Calculated properties

Crystal & Space group & Functional & Result \\
\hline
NdPt$_2$Si$_2$ & I4/mmm, no. 139 & MACE-MPA-0 (machine-learned potential) & cell volume per atom 18 Å³ per atom \\
Na$_2$MgSiO$_4$ & Pc, no. 7 & r²SCAN & static dielectric constant 5 \\